First-principles data

Pd9Al2Bi (P4/mmm)
functional: r2SCAN
bismuth 6p occupation number per atom: 2.9
EF-referenced center of mass of the occupied Bi 6p partial DOS: -4.60 eV

monoclinic C11H11F2NO3 (P2_1)
functional: r2SCAN+rVV10
carbon 2p occupation number per atom: 2.6
normalized first moment of the occupied C 2p projected density of states about the VBM: -4.82 eV
hydrogen 1s occupation number per atom: 0.6
normalized first moment of the occupied H 1s projected density of states about the VBM: -5.47 eV
oxygen 2p occupation number per atom: 4.6
normalized first moment of the occupied O 2p projected density of states about the VBM: -3.86 eV

Ta2NbMn3 (P4/mmm)
functional: r2SCAN
tantalum 5d occupation number per atom: 4.0
EF-referenced center of mass of the occupied Ta 5d partial DOS: -2.84 eV
niobium 4d occupation number per atom: 4.3
EF-referenced center of mass of the occupied Nb 4d partial DOS: -2.77 eV
manganese 3d occupation number per atom: 6.0
EF-referenced center of mass of the occupied Mn 3d partial DOS: -1.90 eV

triclinic C15H19IN2O2S (P-1)
functional: r2SCAN+rVV10
carbon 2p occupation number per atom: 2.8
normalized first moment of the occupied C 2p projected density of states about the VBM: -5.06 eV
hydrogen 1s occupation number per atom: 0.6
normalized first moment of the occupied H 1s projected density of states about the VBM: -5.49 eV
oxygen 2p occupation number per atom: 4.8
normalized first moment of the occupied O 2p projected density of states about the VBM: -4.27 eV

Y(NH3)(BH4)3 (Cmc21)
functional: r2SCAN+rVV10
nitrogen 2p occupation number per atom: 4.3
normalized first moment of the occupied N 2p projected density of states about the VBM: -4.02 eV
hydrogen 1s occupation number per atom: 0.9
normalized first moment of the occupied H 1s projected density of states about the VBM: -2.79 eV
yttrium 4d occupation number per atom: 1.5
normalized first moment of the occupied Y 4d projected density of states about the VBM: -2.30 eV

trigonal RbCrSe2O8 (P-3)
functional: r2SCAN
oxygen 2p occupation number per atom: 4.9
normalized first moment of the occupied O 2p projected density of states about the VBM: -3.37 eV

hexagonal CdHgTi4N2 (P-6m2)
functional: r2SCAN
titanium 3d occupation number per atom: 2.8
EF-referenced center of mass of the occupied Ti 3d partial DOS: -2.35 eV
mercury 5d occupation number per atom: 9.9
EF-referenced center of mass of the occupied Hg 5d partial DOS: -7.65 eV
cadmium 4d occupation number per atom: 9.9
EF-referenced center of mass of the occupied Cd 4d partial DOS: -8.85 eV

hexagonal V2Ba3O3S4 (P6_3)
functional: r2SCAN
barium 5p occupation number per atom: 5.9
normalized first moment of the occupied Ba 5p projected density of states about the VBM: -12.81 eV
vanadium 3d occupation number per atom: 3.3
normalized first moment of the occupied V 3d projected density of states about the VBM: -3.51 eV
oxygen 2p occupation number per atom: 4.9
normalized first moment of the occupied O 2p projected density of states about the VBM: -4.56 eV

tetragonal HgCdSe4C4N4 (I-4)
functional: r2SCAN
mercury 5d occupation number per atom: 10
normalized first moment of the occupied Hg 5d projected density of states about the VBM: -5.81 eV
cadmium 4d occupation number per atom: 9.9
normalized first moment of the occupied Cd 4d projected density of states about the VBM: -7.57 eV
carbon 2p occupation number per atom: 2.1
normalized first moment of the occupied C 2p projected density of states about the VBM: -4.02 eV

Sc4Ru3Ga (R-3m)
functional: r2SCAN
scandium 3d occupation number per atom: 1.8
EF-referenced center of mass of the occupied Sc 3d partial DOS: -2.02 eV
ruthenium 4d occupation number per atom: 7.5
EF-referenced center of mass of the occupied Ru 4d partial DOS: -2.02 eV
gallium 4s occupation number per atom: 1.2
EF-referenced center of mass of the occupied Ga 4s partial DOS: -6.86 eV

(O2)Zn2F6 (P2/c)
functional: r2SCAN+rVV10
zinc 3d occupation number per atom: 9.8
EF-referenced center of mass of the occupied Zn 3d partial DOS: -4.12 eV
oxygen 2p occupation number per atom: 3.4
EF-referenced center of mass of the occupied O 2p partial DOS: -7.02 eV
fluorine 2p occupation number per atom: 5.6
EF-referenced center of mass of the occupied F 2p partial DOS: -2.39 eV

cubic PdSr6Ba2 (Fm-3m)
functional: r2SCAN
barium 5p occupation number per atom: 6.0
EF-referenced center of mass of the occupied Ba 5p partial DOS: -14.81 eV
palladium 4d occupation number per atom: 9.7
EF-referenced center of mass of the occupied Pd 4d partial DOS: -3.05 eV

tetragonal Ir3NiLa2Sb4 (P-4m2)
functional: r2SCAN
iridium 5d occupation number per atom: 8.2
EF-referenced center of mass of the occupied Ir 5d partial DOS: -2.94 eV
antimony 5s occupation number per atom: 1.5
EF-referenced center of mass of the occupied Sb 5s partial DOS: -10.36 eV
antimony 5p occupation number per atom: 3.3
EF-referenced center of mass of the occupied Sb 5p partial DOS: -4.13 eV

triclinic C17H13N3O6 (P-1)
functional: r2SCAN+rVV10
carbon 2p occupation number per atom: 2.8
normalized first moment of the occupied C 2p projected density of states about the VBM: -4.80 eV
hydrogen 1s occupation number per atom: 0.7
normalized first moment of the occupied H 1s projected density of states about the VBM: -5.62 eV
oxygen 2p occupation number per atom: 4.3
normalized first moment of the occupied O 2p projected density of states about the VBM: -4.05 eV

tetragonal Cu3PtY2Ge4 (P-4m2)
functional: r2SCAN
yttrium 4d occupation number per atom: 2.1
EF-referenced center of mass of the occupied Y 4d partial DOS: -2.79 eV
platinum 5d occupation number per atom: 9.0
EF-referenced center of mass of the occupied Pt 5d partial DOS: -3.95 eV
copper 3d occupation number per atom: 9.7
EF-referenced center of mass of the occupied Cu 3d partial DOS: -3.76 eV

hexagonal Zn3CuPd2Hf3 (P-62m)
functional: r2SCAN
zinc 3d occupation number per atom: 9.9
EF-referenced center of mass of the occupied Zn 3d partial DOS: -7.27 eV

ZrPtAl (Pnma)
functional: r2SCAN
zirconium 4d occupation number per atom: 2.9
EF-referenced center of mass of the occupied Zr 4d partial DOS: -2.47 eV
platinum 5d occupation number per atom: 8.9
EF-referenced center of mass of the occupied Pt 5d partial DOS: -4.29 eV
aluminum 3p occupation number per atom: 2.4
EF-referenced center of mass of the occupied Al 3p partial DOS: -3.26 eV

monoclinic Ga4Au2Sc3 (C2/m)
functional: r2SCAN
gallium 4p occupation number per atom: 2.6
EF-referenced center of mass of the occupied Ga 4p partial DOS: -3.41 eV

monoclinic TiPuNa2Se4 (P2/m)
functional: r2SCAN
plutonium 6d occupation number per atom: 2.2
plutonium 5f occupation number per atom: 5.3
EF-referenced center of mass of the occupied Pu 5f partial DOS: -1.40 eV
titanium 3d occupation number per atom: 2.6
EF-referenced center of mass of the occupied Ti 3d partial DOS: -2.01 eV
selenium 4p occupation number per atom: 4.7

ZrCo2RuB (P4/mmm)
functional: r2SCAN
zirconium 4d occupation number per atom: 2.9
EF-referenced center of mass of the occupied Zr 4d partial DOS: -3.04 eV
cobalt 3d occupation number per atom: 7.9
EF-referenced center of mass of the occupied Co 3d partial DOS: -2.30 eV
ruthenium 4d occupation number per atom: 7.4
EF-referenced center of mass of the occupied Ru 4d partial DOS: -3.21 eV

orthorhombic AlGa2Cu2 (Pmmn)
functional: r2SCAN
aluminum 3p occupation number per atom: 2.3
EF-referenced center of mass of the occupied Al 3p partial DOS: -4.66 eV

TlYCu2F8 (I422)
functional: r2SCAN+U
copper 3d occupation number per atom: 9.1
normalized first moment of the occupied Cu 3d projected density of states about the VBM: -3.52 eV
fluorine 2p occupation number per atom: 5.6
normalized first moment of the occupied F 2p projected density of states about the VBM: -3.33 eV

monoclinic Ni4Zr2HfP4 (Pm)
functional: r2SCAN
phosphorus 3p occupation number per atom: 3.8
EF-referenced center of mass of the occupied P 3p partial DOS: -4.68 eV

orthorhombic Fe2CaAsN (Cmcm)
functional: r2SCAN
nitrogen 2p occupation number per atom: 4.5
EF-referenced center of mass of the occupied N 2p partial DOS: -3.99 eV